Compound	Symmetry	Theory	Result
Hg3Nb2SO4F10	Fdd2, no. 43	r2SCAN+rVV10	field gradient Vzz (Nb) 8.25 ×10²¹ V/m²; field gradient's asymmetry (Nb) 0.17; quadrupole coupling size (Nb) 63.8 MHz; highest NQR line (Nb) 10.6 MHz; field gradient Vzz (S) -2.48 ×10²¹ V/m²
CoCaBaO4	P21/m, no. 11	r2SCAN+U	field gradient Vzz (Ba) -14.0 ×10²¹ V/m²; field gradient's asymmetry (Ba) 0.17; quadrupole coupling size (Ba) 79.8 MHz; highest NQR line (Ba) 40.1 MHz; field gradient Vzz (Ca) -2.30 ×10²¹ V/m²; field gradient's asymmetry (Ca) 0.82
Cd2Sc2C	R-3m, no. 166	r²SCAN	field gradient Vzz (C) 0.91 ×10²¹ V/m²; field gradient's asymmetry (C) 0.00
V2CrO6	P-1, no. 2	r2SCAN+U	field gradient Vzz (Cr) -0.47 ×10²¹ V/m²; field gradient's asymmetry (Cr) 0.70; quadrupole coupling size (Cr) 1.72 MHz; highest NQR line (Cr) 0.926 MHz
C8H8BF2LiN2O4	P21/m, no. 11	r2SCAN+rVV10	field gradient Vzz (Li) 0.154 ×10²¹ V/m²; field gradient's asymmetry (Li) 0.33; quadrupole coupling size (Li) 0.149 MHz; highest NQR line (Li) 0.076 MHz; field gradient Vzz (B) 0.34 ×10²¹ V/m²; field gradient's asymmetry (B) 0.29
Hf4Ge2CN	P-3m1, no. 164	r²SCAN	field gradient Vzz (N) -0.26 ×10²¹ V/m²; field gradient's asymmetry (N) 0.00; quadrupole coupling size (N) 0.127 MHz; highest NQR line (N) 0.095 MHz
HoAuSn	P63mc	r²SCAN	field gradient Vzz (Sn) 9.47 ×10²¹ V/m²; field gradient's asymmetry (Sn) 0.00
HfPuK2O6	Fm-3m, no. 225	r2SCAN+U	field gradient Vzz (K) 0.156 ×10²¹ V/m²; field gradient's asymmetry (K) 0.00; quadrupole coupling size (K) 0.227 MHz; highest NQR line (K) 0.114 MHz; field gradient Vzz (Hf) 0.50 ×10²¹ V/m²; field gradient's asymmetry (Hf) 0.00
AlCo2Y2	Cmmm, no. 65	r²SCAN	field gradient Vzz (Y) -2.87 ×10²¹ V/m²; field gradient's asymmetry (Y) 0.79; field gradient Vzz (Co) -4.17 ×10²¹ V/m²; field gradient's asymmetry (Co) 0.74; quadrupole coupling size (Co) 42.3 MHz; highest NQR line (Co) 8.53 MHz
SnCu2La2	Cmmm, no. 65	r²SCAN	field gradient Vzz (La) 5.03 ×10²¹ V/m²; field gradient's asymmetry (La) 0.41; quadrupole coupling size (La) 25.1 MHz; highest NQR line (La) 5.28 MHz; field gradient Vzz (Cu) 6.36 ×10²¹ V/m²; field gradient's asymmetry (Cu) 0.45
Pb2PtNa	Cmcm, no. 63	r²SCAN	field gradient Vzz (Na) -0.99 ×10²¹ V/m²; field gradient's asymmetry (Na) 0.71; quadrupole coupling size (Na) 2.49 MHz; highest NQR line (Na) 1.34 MHz; field gradient Vzz (Pb) 18.9 ×10²¹ V/m²; field gradient's asymmetry (Pb) 0.34
InAu3Sb	Cmcm, no. 63	r²SCAN	field gradient Vzz (In) 1.90 ×10²¹ V/m²; field gradient's asymmetry (In) 0.10; quadrupole coupling size (In) 35.5 MHz; highest NQR line (In) 5.91 MHz; field gradient Vzz (Sb) 12.6 ×10²¹ V/m²; field gradient's asymmetry (Sb) 0.83
Ir2TaCa	P4/mmm, no. 123	r²SCAN	field gradient Vzz (Ca) -3.42 ×10²¹ V/m²; field gradient's asymmetry (Ca) 0.00; quadrupole coupling size (Ca) 3.37 MHz; highest NQR line (Ca) 0.723 MHz
Ti4Sc3	P63/m, no. 176	r²SCAN	field gradient Vzz (Sc) 1.93 ×10²¹ V/m²; field gradient's asymmetry (Sc) 0.97; quadrupole coupling size (Sc) 10.3 MHz; highest NQR line (Sc) 1.98 MHz
C10H8Br2Cl2CuN2	P21/c	r2SCAN+rVV10	field gradient Vzz (Cl) 36.0 ×10²¹ V/m²; field gradient's asymmetry (Cl) 0.10; quadrupole coupling size (Cl) 71.1 MHz; highest NQR line (Cl) 35.6 MHz
RuMgB	Fddd, no. 70	r²SCAN	field gradient Vzz (Mg) 2.83 ×10²¹ V/m²; field gradient's asymmetry (Mg) 0.54; quadrupole coupling size (Mg) 13.6 MHz; highest NQR line (Mg) 3.88 MHz; field gradient Vzz (Ru) 8.63 ×10²¹ V/m²; field gradient's asymmetry (Ru) 0.36
C14H14BrNO5	P21, no. 4	r2SCAN+rVV10	field gradient Vzz (N) -3.19 ×10²¹ V/m²; field gradient's asymmetry (N) 0.10; quadrupole coupling size (N) 1.57 MHz; highest NQR line (N) 1.22 MHz; field gradient Vzz (Br) 74.2 ×10²¹ V/m²; field gradient's asymmetry (Br) 0.05
Ga6Mg23	Fm-3m, no. 225	r²SCAN	field gradient Vzz (Ga) 1.47 ×10²¹ V/m²; field gradient's asymmetry (Ga) 0.00; quadrupole coupling size (Ga) 6.09 MHz; highest NQR line (Ga) 3.05 MHz
LiY(CN2)2	Pbcn	r²SCAN	field gradient Vzz (Li) -0.041 ×10²¹ V/m²; field gradient's asymmetry (Li) 0.75; quadrupole coupling size (Li) 0.039 MHz; highest NQR line (Li) 0.021 MHz; field gradient Vzz (Y) 4.78 ×10²¹ V/m²; field gradient's asymmetry (Y) 0.15
PaCl4F	I4/m, no. 87	r2SCAN+rVV10	field gradient Vzz (F) 6.34 ×10²¹ V/m²; field gradient's asymmetry (F) 0.00
CdCa2TeO6	P21/c, no. 14	r²SCAN	field gradient Vzz (Te) -0.84 ×10²¹ V/m²; field gradient's asymmetry (Te) 0.53
In4As3P	P-43m, no. 215	r2SCAN+rVV10	field gradient Vzz (In) -0.76 ×10²¹ V/m²; field gradient's asymmetry (In) 0.00; quadrupole coupling size (In) 14.2 MHz; highest NQR line (In) 2.37 MHz; field gradient Vzz (As) -1.32 ×10²¹ V/m²; field gradient's asymmetry (As) 0.00
Pd4Sc2GeSi	Amm2, no. 38	r²SCAN	field gradient Vzz (Ge) 4.03 ×10²¹ V/m²; field gradient's asymmetry (Ge) 0.43; quadrupole coupling size (Ge) 19.1 MHz; highest NQR line (Ge) 3.14 MHz; field gradient Vzz (Si) -1.12 ×10²¹ V/m²; field gradient's asymmetry (Si) 0.84
MgCs2I3Br	Immm, no. 71	r2SCAN+rVV10	field gradient Vzz (Cs) -0.063 ×10²¹ V/m²; field gradient's asymmetry (Cs) 0.12; quadrupole coupling size (Cs) 0.0052 MHz; highest NQR line (Cs) 0.0011 MHz; field gradient Vzz (Mg) 0.30 ×10²¹ V/m²; field gradient's asymmetry (Mg) 0.98